First-principles data

Calculations on WSi2O6 [C2/c] with self-consistent phonons (a learned potential corrected by r2SCAN+U, on DFT's structure as the potential relaxed it when warm) yield an anharmonicity σ, without zero-point motion, at 600 K by SCPH in a potential corrected to r2SCAN+U of 0.28, a static frequency of the softest mode that doubles the cell at 600 K by SCPH in a potential corrected to r2SCAN+U of 48 cm⁻¹, a static frequency of the lowest optical mode at Γ at 600 K by SCPH in a potential corrected to r2SCAN+U of 108 cm⁻¹, a static frequency of the lowest optical mode at Γ, if it's polar, at 600 K by SCPH in a potential corrected to r2SCAN+U of 108 cm⁻¹, a lowest static frequency in the superlattice at 600 K by SCPH in a potential corrected to r2SCAN+U of 48 cm⁻¹ and a vibrational entropy at 600 K by SCPH in a potential corrected to r2SCAN+U of 259.2 J/(mol K).